monoclinic K2(HCO3)F·H2O [P21/m, #11]; DFT (r2SCAN); effective hole mass parallel to a 5.3 mₑ
Ga2TeS [C2/m]; HSE06+D3; mean atomic volume 26.9 Å^3/atom
matlockite-type SrClF [P4/nmm]; r2SCAN+D3; ΔE_f -3.68 eV per atom
Fm-3m CaF2(110) on P-4m2 Si3Ge(112) [diamond structure (110)]; r2SCAN+rVV10; ideal work of separation 0.881 J m-2; d_min (film–substrate) 1.78 Å; interfacial dipole energy -3.29 eV